DFT results

CsNiCr$_{2}$O$_{8}$ (space group P$\bar{1}$); r2SCAN+U; net magnetization 0.08 Bohr magnetons per atom
AlCrGeO$_{6}$ (space group P4$_{2}$nm); r2SCAN+U; net magnetization 0.11 Bohr magnetons per atom
Na$_{4}$Pa$_{3}$UN$_{8}$ (space group R$\bar{3}$m); r2SCAN; net magnetization 0.00 Bohr magnetons per atom
rock-salt CdS (space group Fm-3m); HSE06; net magnetization 0.00 Bohr magnetons per atom
TiFe2Ni (space group P4/mmm); r2SCAN; net magnetization 0.95 Bohr magnetons per atom
Fe$_{5}$Al$_{4}$Si (space group P4/mmm), (110) in-plane biaxial strain of -3%; PBEsol; net magnetization 0.22 Bohr magnetons per atom
Mn$_{3}$Pt (space group I4/mmm); r2SCAN; net magnetization 0.00 Bohr magnetons per atom
NiPdSi$_{2}$ (space group Pmc2$_{1}$); r2SCAN; net magnetization 0.00 Bohr magnetons per atom
TlPu$_{3}$Br$_{8}$ (space group R$\bar{3}$m); r2SCAN+U; net magnetization 1.42 Bohr magnetons per atom
MnRhNiGa(110) surface (space group F$\bar{4}$3m), 6.2 Å thick film; HSE03; net magnetization 1.33 Bohr magnetons per atom
Hf$_{3}$FeRh$_{2}$ (space group P4/mmm), (001) in-plane biaxial strain of +2.4%; r2SCAN; net magnetization 0.15 Bohr magnetons per atom
YZr$_{2}$Ti$_{2}$ (space group P4/mbm); r2SCAN; net magnetization 0.00 Bohr magnetons per atom